Computed values

Compound	Space group	Theory	Result
ZrRh4Al5	P4/mmm	DFT (r2SCAN)	electrons per atom (filled shells, Zr 4d) 3.3; band centre from the Fermi level (filled shells, Zr 4d) -1.70 eV; electrons per atom (filled shells, Rh 4d) 8.5; band centre from the Fermi level (filled shells, Rh 4d) -3.42 eV; electrons per atom (filled shells, Al 3p) 2.1; band centre from the Fermi level (filled shells, Al 3p) -4.27 eV
Pb2YInS5	Cmc21	r2SCAN+rVV10	electrons per atom (filled shells, In 5p) 1.6; electrons per atom (filled shells, S 3p) 4.7; band centre from the valence band top (filled shells, S 3p) -2.01 eV
MgZnMnSiO6	Cmce	r2SCAN+U	electrons per atom (filled shells, Zn 3d) 9.9; band centre from the valence band top (filled shells, Zn 3d) -4.34 eV; electrons per atom (filled shells, Mn 3d) 4.8; band centre from the valence band top (filled shells, Mn 3d) -3.59 eV; electrons per atom (filled shells, Si 3p) 0.9; band centre from the valence band top (filled shells, Si 3p) -4.59 eV
La2Mg6Ga3	P-62m	DFT (r2SCAN)	electrons per atom (filled shells, La 5d) 2.3; band centre from the Fermi level (filled shells, La 5d) -1.52 eV; electrons per atom (filled shells, La 4f) 0.1; band centre from the Fermi level (filled shells, La 4f) -0.93 eV; electrons per atom (filled shells, Ga 4s) 1.5; band centre from the Fermi level (filled shells, Ga 4s) -6.11 eV